CuIn₃Sb₂Te₂ in P4̄m2, for T = 300 K by r2SCAN+rVV10 → wavenumber below which modes carry 50% of the heat in a polycrystal with 100 nm grains 42 cm⁻¹, wavenumber below which modes carry 90% of the heat in a polycrystal with 100 nm grains 89 cm⁻¹
WO(P₂O₇) in C2/m, holes by HSE06+SOC (remark: The holes are so heavy that they may hop rather than move in bands, which the calculation assumes) → maximum power factor divided by relaxation time at 300 K 7.1 ×10¹⁰ W/(m K² s), maximum power factor divided by relaxation time at 600 K 7.5 ×10¹⁰ W/(m K² s), maximum power factor divided by relaxation time at 900 K 6.9 ×10¹⁰ W/(m K² s)
PuMn₂ in Fd3̄m by GGA-PBEsol → density of states within about 0.2 eV of the Fermi energy 2.876 states/eV per atom
KAgTcCl6 in P-31c by r2SCAN+rVV10 → energy above hull (E_hull) 50 meV atom⁻¹, crystal binding energy relative to isolated atoms 3.33 eV per atom, density 3.08 g cm⁻³
ZrNbMn2 in P4/mmm by r²SCAN → bare intraband plasma frequency ħω_p 4.84 eV, smallest eigenvalue of the unscreened plasma frequency tensor 3.61 eV, energy of the lowest-lying plasmon 11.76 eV, absorptance averaged over the solar spectrum in the opaque limit 43 %, visible light transmittance of a 10 nm film 27 %, width of the hyperbolic region 0.00 eV
Ti₂Co₂In in Immm by r²SCAN → magnetic transition temperature (MFA) 629 K, Weiss constant θ 445 K
Hf₂ZnGa₃ in Cmmm by r²SCAN → bulk modulus K 117 GPa
CsAcTe₂ in R3̄m by r²SCAN → a 4.908 angstrom, lattice parameter c 26.88 angstrom
Li₆BeZrF₁₂ in I4₁/amd by r²SCAN (remark: has imaginary modes) → electronic dielectric constant 2.10, RI 1.45, optical anisotropy Δn 0.005, electronic zero-frequency reflectivity R(0) 0.033, electronic polarizability 12.6 Å³ per formula unit, highest polar LO phonon frequency 836 cm⁻¹
AgMnO₂ in C2/m, neutral Mn vacancy (V_Mn), 36-atom cell, chemical potentials of the pure elements by r2SCAN+rVV10 (remark: not the ground state) → E_form 4.06 eV
La2SeSCl2 in Pmn21 by SevenNet-l3i5 (machine-learned potential) → cell volume per atom 24.8 Å³/atom
K₂ZnBr₄ (potassium tetrabromozincate) in P2₁, negative charge carriers (e⁻) by HSE06+SOC → Seebeck coefficient at 600 K and a carrier concentration of 1e+18 cm⁻³ -458 μV/K, Seebeck coefficient at 600 K and a carrier concentration of 1e+19 cm⁻³ -264 μV/K, Seebeck coefficient at 600 K and a carrier concentration of 1e+20 cm⁻³ -100 μV/K
amorphous Ta36Bi14Te50 oxide by r2SCAN+rVV10 (remark: a learned potential made the glass) → mean Born effective charge (BEC) on bismuth atoms 4.57 e, mean Born effective charge (BEC) on oxygen atoms -2.44 e, mean Born effective charge (BEC) on tantalum atoms 6.40 e, mean Born effective charge (BEC) on tellurium atoms 4.38 e
CsEuAsS₃ in P2₁/c by r2SCAN+rVV10 shifted to the HSE06 gap → computed offset of the absorption onset above the band gap 0.03 eV, direct absorption onset at α = 10 μm⁻¹ 2.26 eV, α_direct at λ = 589 nm 1.0 per μm, limiting efficiency of a 0.5-micrometre-thick solar cell based on the direct absorption spectrum 20.2 %
Ba₂AgO₂F in R3̄m by HSE → computed band-gap energy 4.08 eV
Sn₂O₃ (tin sesquioxide) in R3̄, O vacancy (V_O), in the growth regime where the defect forms most readily by r2SCAN+rVV10 with HSE06 band edges → ΔHf (EF = E_VBM + Eg/2) 1.49 eV
Y₃Pd₄P₄ in Immm by r²SCAN → real part of the dielectric constant at a wavelength of 633 nm 8.3, imaginary part of the dielectric function at 633 nm 13
Y₅CS₄ in I4/mmm by r²SCAN → reflection dip wavelength λ_dip 440 nm, R at the reflectance dip 17 %
Fe(SeO₄)F in C2/c by HSE → max abs(m) in Fe atomic spheres 4.08 μB
BaSi₄O₉ in P6̄c2 by r²SCAN (remark: signs depend on the cell's orientation) → SHG tensor component d22 0.34 pm/V
anti-NiAs-type niobium nitride, interstitial O (Oᵢ) by r²SCAN → Eb of one added O atom -0.84 eV, effective volume of one added oxygen atom 10.7 Å³, change in the cell's net magnetic moment due to a single oxygen interstitial 0.00 μB
LaAl in Cmcm by MACE-MPA-0 (a learned potential that was trained on PBE), at its own relaxed structure and not DFT's → cell volume per atom 26.3 Å³/atom
LaScAl₂O₆ in Imm2, +0.8% biaxial strain parallel to (001) by GGA-PBEsol → cell volume per atom 10.3 Å³/atom
GdPd₂Ge₂ in I4/mmm by r²SCAN → bare intraband plasma frequency ħω_p 4.85 eV, smallest eigenvalue of the unscreened plasma frequency tensor 3.89 eV, energy of the lowest-lying plasmon 15.42 eV, localised surface plasmon Q factor (−ε1/ε2) for 633 nm light 0.41, absorptance averaged over the solar spectrum in the opaque limit 42 %, visible light transmittance of a 10 nm film 44 %